Calculated properties

At the PET-OMat-S (machine-learned potential) level, Mo3Ta5 (P4/mmm) shows a volume of the unit cell (Z = 1) of 137.4 Å³. According to PBE+D3(BJ), cubic strontium chloride has a volume of the unit cell (12 atoms) of 336.2 Å³. According to PBEsol+D3(BJ), Cs3KAu2P2 (Pm) has a volume of the unit cell of 237.9 Å³ and a number of formula units Z of 1. At the PBE+D3(BJ) level, CeBiSe2Cl2 (P4mm) shows a volume of the unit cell (Z = 1) of 146.3 Å³. At the r²SCAN+D3(BJ) level, Ti2Sn (Cmcm) shows a volume of the unit cell of 215.2 Å³ and a number of formula units Z of 4. At the DFT (LDA) level, Ca2PbSb2 (Immm) shows a volume of the unit cell (10 atoms) of 283.0 Å³. At the DFT (r2SCAN) level, Sc2PSb (P63/mmc) shows a volume of the unit cell of 176.1 Å³ and a number of formula units Z of 2. According to DFT (PBEsol), Na4CuP2 (R-3m) has a volume of the unit cell (hexagonal axes, 21 atoms) of 496.3 Å³. At the PW91 level, Co2PtSi6 (Immm) shows a volume of the unit cell (Z = 2) of 254.9 Å³. According to DFT (r2SCAN), CaMgSn (Pnma) has a volume of the unit cell of 323.2 Å³, a number of formula units Z of 4 and a volume per atom of 26.93 Å³. According to r²SCAN+rVV10, Cs2SrPbBr6 (P4/mmm) has a volume of the unit cell (Z = 1) of 410.8 Å³. According to DFT (PBE), V2NiP3 (C2/m) has a volume of the unit cell of 318.0 Å³ and a number of atoms in the cell of 24. According to DFT (LDA), LiCaSb (Pnma) has a volume of the unit cell (12 atoms) of 272.2 Å³. According to DFT (PBEsol), MnCuCdIn (P4mm) has a volume of the unit cell of 64.99 Å³, a number of atoms in the cell of 4 and a volume per atom of 16.25 Å³. According to DFT (LDA), D03 Ta3W (Fm-3m) has a volume of the unit cell (Z = 4) of 264.6 Å³ and a volume per atom of 16.54 Å³. At the MACE-MPA-0 (machine-learned potential) level, ZrSi3O8 (P3m1) shows a volume of the unit cell of 243.1 Å³ and a number of atoms in the cell of 12. At the r²SCAN+rVV10 level, BaCu2GeS4 (P3121) shows a volume of the unit cell of 511.2 Å³ and a number of atoms in the cell of 24. According to DFT (PBEsol), Cd2MgZnSTe3 (Cm) has a volume of the unit cell of 955.5 Å³, a number of formula units Z of 4 and a volume per atom of 29.86 Å³. According to r²SCAN+rVV10, SrIr2Ge2 (I4/mmm) has a volume of the unit cell of 187.6 Å³ and a number of atoms in the cell of 10. At the DFT (PBE) level, Sr3NiBi3 (Cmce) shows a volume of the unit cell of 1958 Å³, a number of formula units Z of 8 and a volume per atom of 34.97 Å³. At the DFT (PBE) level, ZrNiSi (Pnma) shows a volume of the unit cell of 180.1 Å³ and a number of formula units Z of 4. At the DFT (PBE) level, Pt4GeSi3 (P21/m) shows a volume of the unit cell of 254.6 Å³, a number of atoms in the cell of 16 and a volume per atom of 15.91 Å³. At the DFT (PBEsol) level, Ag2In2SeS3 (C2) shows a volume of the unit cell (16 atoms) of 394.1 Å³ and a volume per atom of 24.63 Å³. At the HISS level, Sc2HfPt3 (Immm) shows a volume of the unit cell (12 atoms) of 222.1 Å³.